Computed values

Q: What does r2SCAN, from the optical spectrum give for trigonal Pd₃GaAl₅ (P3m1, no. 156)?
A: The conduction-electron plasma energy is 8.11 eV.

Q: What does PBEsol, from the optical spectrum give for cubic UTc₃C (Pm3̄m, no. 221) (wavelength: 633, thickness: 10)?
A: The conduction-electron plasma energy is 4.20 eV.

Task: estimate the r2SCAN, from the optical spectrum result for hexagonal BaAg₂ (P6/mmm, no. 191).
Answer: conduction-electron plasma energy 4.06 eV

Task: estimate the r2SCAN, from the optical spectrum result for ZrNiAl-type HfRuP.
Answer: conduction-electron plasma energy 3.02 eV

Task: estimate the r2SCAN, from the optical spectrum result for 2H-niobium disulphide.
Answer: conduction-electron plasma energy 3.04 eV

Task: estimate the r2SCAN, from the optical spectrum result for RaTaO3 (Pm-3m).
Answer: conduction-electron plasma energy 4.76 eV